DFT results

Task: estimate the r2SCAN+U result for Sr2NiPoO6 (I4/m).
Answer: cell volume 263.4 Å³ and number of atoms in the cell 20

Q: What does r²SCAN give for orthorhombic Ge3Si5 (Amm2)?
A: The conventional cell volume is 336.1 Å³ and the number of atoms in the cell is 16.

Q: What does BLYP+U give for wurtzite ZnS (P6_3mc)?
A: The conventional cell volume (4 atoms) is 85.89 Å³.

Q: What does r²SCAN give for tetragonal MgCd5Pt4Au2 (I4/mmm)?
A: The unit cell volume is 416.3 Å³ and the number of atoms in the cell is 24.